First-principles data

## Hf3FeRu2 (P4/mmm)
r2SCAN meta-GGA results
unit-cell volume: 98.58 Å³
number of atoms in the cell: 6
volume per atom: 16.43 Å³

## Mg5O6H2 (P-3m1, trigonal)
r2SCAN+rVV10 results
unit-cell volume: 113.5 Å³
number of formula units Z: 1

## Zn4Cd3MgSe8 (P3m1, trigonal)
PET-MAD-S 1.6 (machine-learned potential) results
unit-cell volume: 406.2 Å³
number of formula units Z: 1

## Zr4C2SbS (P-6m2, hexagonal)
SevenNet-0 (machine-learned potential) results
unit-cell volume (Z = 1): 136.1 Å³

## α-WB (I4_1/amd, tetragonal)
optB88-vdW results
unit-cell volume (Z = 8): 168.3 Å³

## AlTa (Cmmm, orthorhombic)
PET-OMAD-S (machine-learned potential) results
remark: doubtful: it relaxed to a cell whose proportions differ from the given one's by over 8%
unit-cell volume (Z = 2): 65.26 Å³
volume per atom: 16.31 Å³

## Au2SiTe4 (I-42m, tetragonal)
r2SCAN+rVV10 results
unit-cell volume: 411.0 Å³
number of atoms in the cell: 14

## IrCo2PdSi8 (P4/mmm)
MACE-MPA-0 (machine-learned potential) results
unit-cell volume: 171.6 Å³
number of formula units Z: 1